PET-MAD-S 1.6 (machine-learned potential) run on RuGe2 (space group #12), -1% uniaxial strain along [100] finished: lowest Γ-point phonon frequency excluding acoustic modes (imaginary reported as negative) = 104.5 cm⁻¹
BEEF-vdW run on RuAu3 (space group #221), on the lattice of RuPt3 finished: lowest Γ-point phonon frequency excluding acoustic modes (imaginary reported as negative) = 113.0 cm⁻¹
PET-OMat-S (machine-learned potential) run on In2GaP2As (space group #8) finished: lowest Γ-point phonon frequency excluding acoustic modes (imaginary reported as negative) = 58.59 cm⁻¹, Tr(κL)/3 at 300 K = 21.36 W/m·K, lattice thermal conductivity (κxx + κyy + κzz)/3 at 300 K with one isotope per element = 21.50 W/m·K
r²SCAN run on Cd2SnSiAs4 (space group #121) finished: lowest Γ-point phonon frequency excluding acoustic modes (imaginary reported as negative) = 49.37 cm⁻¹, Tr(κL)/3 at 300 K = 6.521 W/m·K, κL perpendicular to c at 300 K = 7.250 W/m·K, c-axis lattice thermal conductivity at 300 K = 5.062 W/m·K, lattice thermal conductivity (κxx + κyy + κzz)/3 at 300 K with one isotope per element = 6.653 W/m·K
MACE-MPA-0 (machine-learned potential) run on VWMn4 (space group #164) finished: lowest Γ-point phonon frequency excluding acoustic modes (imaginary reported as negative) = 65.24 cm⁻¹
r²SCAN run on GaAl2As2Sb (space group #119), at 6 GPa (remark: doubtful: the result may have an error that comes from the set-up or the analysis) finished: lowest Γ-point phonon frequency excluding acoustic modes (imaginary reported as negative) = 61.26 cm⁻¹
rVV10 run on LaMnSi (space group #129) finished: lowest Γ-point phonon frequency excluding acoustic modes (imaginary reported as negative) = 86.16 cm⁻¹
B1WC run on LiAlS2 (space group #166) finished: lowest Γ-point phonon frequency excluding acoustic modes (imaginary reported as negative) = -159.2 cm⁻¹